When Bi3SbSe6 [P21/m] is calculated with r2SCAN shifted to the HSE06 gap with spin–orbit coupling, the calculated E_onset − Eg is 0.07 eV, the photon energy hν at the 10 per micron onset of direct absorption is 1.31 eV, the linear absorption coefficient (direct transitions, 589 nm) is 39 per μm and the maximum theoretical PV efficiency for a 0.5-micrometer-thick absorber (direct absorption only) is 27.9 %. We ran r2SCAN shifted to the HSE06 gap on Ba2EuO3Br [P4/nmm] and found that its photon energy hν at the 1 per micron onset of direct absorption is 3.74 eV, its calculated E_onset − Eg is 0.32 eV, its photon energy hν at the 10 per micron onset of direct absorption is 3.88 eV, its linear absorption coefficient (direct transitions, 589 nm) is 0.00 per μm and its maximum theoretical PV efficiency for a 0.5-micrometer-thick absorber (direct absorption only) is 0.4 %. When La3MgIn3 [C2/m] is calculated with DFT-r2SCAN, the Drude plasma frequency is 1.58 eV, the rms Fermi velocity ⟨v_F²⟩^(1/2) is 2.17 ×10⁵ m/s, the ρ0λ product is 48.1 ×10⁻¹⁶ Ω m², the ωp,min is 1.20 eV, the maximum Drude plasma frequency is 1.88 eV and the ρλ product along the best axis is 37.5 ×10⁻¹⁶ Ω m². We ran r2SCAN+rVV10 on C14H8AgN5 [C2/c] and found that its hole effective mass along a is 2.8 mₑ and its effective hole mass along the ab-plane normal is 17 mₑ. When SrPt2Ga2 [I4/mmm] is calculated with DFT-r2SCAN, the 5d-projected electron count per Pt site in the occupied bands is 9.1, the platinum 5d band centre (filled states only, Fermi level at zero) is -3.48 eV, the 4s-projected electron count per Ga site in the occupied bands is 1.3, the gallium 4s band centre (filled states only, Fermi level at zero) is -6.63 eV, the 4p-projected electron count per Ga site in the occupied bands is 2.2 and the gallium 4p band centre (filled states only, Fermi level at zero) is -3.66 eV. We ran r2SCAN shifted to the HSE06 gap with spin–orbit coupling on TlInF2 [P4mm] and found that its static refractive index n(0) is 2.60, its high-frequency relative permittivity is 6.74, its refractive index at 589 nm is 2.98, its long-wavelength refractive-index anisotropy is 0.458, its refractive-index anisotropy at 589 nm is 0.678 and its photon energy hν at the 1 per micron onset of direct absorption is 1.27 eV. When SnTaO3 [C2] is calculated with HSE06 with spin–orbit coupling, the intrinsic Seebeck coefficient along the direction of highest electrical conductivity at 300 K is -33 uV/K, the intrinsic Seebeck coefficient along the direction of highest electrical conductivity at 600 K is -47 uV/K, the intrinsic Seebeck coefficient along the direction of highest electrical conductivity at 900 K is -65 uV/K, the Seebeck coefficient S of the undoped material at 300 K along the axis of second-highest conductivity is -71 uV/K, the Seebeck coefficient S of the undoped material at 600 K along the axis of second-highest conductivity is -108 uV/K and the Seebeck coefficient S of the undoped material at 900 K along the axis of second-highest conductivity is -105 uV/K. When a vacant O site complexed with a Mg substitutional on Si in α-quartz silica [P3221] is calculated with DFT-HSE06, the (0/+) thermodynamic transition level above the valence band edge is 1.32 eV, the (0/+) thermodynamic transition level below the conduction band edge is 6.46 eV, the (−/0) thermodynamic transition level above the valence band edge is 4.94 eV, the (−/0) thermodynamic transition level below the conduction band edge is 2.84 eV, the (2−/−) thermodynamic transition level above the valence band edge is 5.28 eV and the (2−/−) thermodynamic transition level below the conduction band edge is 2.51 eV. We ran optB88-vdW on Sc2PdSb3 [P-4m2] (+1.5% equibiaxial strain in (001), other strain components zero) and found that its mean density of states in a window of roughly ±0.2 eV centred on EF is 0.666 states/eV per atom. When LiCo2O4 [C2/c] is calculated with r2SCAN+U shifted to the HSE06 gap, the calculated E_onset − Eg is 0.11 eV, the photon energy hν at the 10 per micron onset of direct absorption is 2.83 eV, the linear absorption coefficient (direct transitions, 589 nm) is 0.00 per μm and the maximum theoretical PV efficiency for a 0.5-micrometer-thick absorber (direct absorption only) is 9.0 %. When YCuGeTe3 [Pnma] is calculated with r2SCAN+rVV10, the principal EFG component Vzz at the Y site is 3.43 ×10²¹ V/m², the Y quadrupolar asymmetry parameter ηQ is 0.99, the principal EFG component Vzz at the Cu site is -1.62 ×10²¹ V/m², the Cu quadrupolar asymmetry parameter ηQ is 0.93, the modulus of the copper nuclear quadrupole coupling e²Qq/h is 8.64 MHz and the max. NQR freq. (Cu) is 4.90 MHz. When BaAg2SnS2Se2 [C2] (+2% (001) biaxial strain) is calculated with PET-OMat-S+D3(BJ) (machine-learned potential), the volume is 27 Å³/atom. We ran DFT-HSE06 on Pd2TiSn [P4/mmm] and found that its calculated energy band gap is 0.0 eV. When ErMn2O5 [Pbam] is calculated with r2SCAN+U (remark: 4f levels left out), the energy above the convex hull is 0.0 meV atom⁻¹, the crystal density is 6.90 g/cm^3 and the net non-4f magnetic moment is 0.00 μB per formula unit. Measurements on ErMn2O5 (Pbam) find a density of 6.81 g/cm³ (X-ray). We ran r2SCAN+rVV10 on GdAlCl6 [C2] and found that its DOS effective mass md* of the conduction band is 38 mₑ, its CB effective density of states at 300 K is 5.8e+21 per cm³, its ΔE to next CB (same spin) is 0.03 eV, its energy separation to the opposite-spin conduction band minimum is 0.73 eV, its hole eff. mass is 3.2 mₑ and its in-plane effective mass of holes is 7.8 mₑ. When a Si substitutional on Sb in Ba2LaSbO6 [R-3] is calculated with DFT-HSE06, the (+/2+) thermodynamic transition level above the valence band edge is 1.00 eV, the (+/2+) thermodynamic transition level below the conduction band edge is 4.85 eV, the (−/+) thermodynamic transition level above the valence band edge is 1.54 eV and the (−/+) thermodynamic transition level below the conduction band edge is 4.31 eV.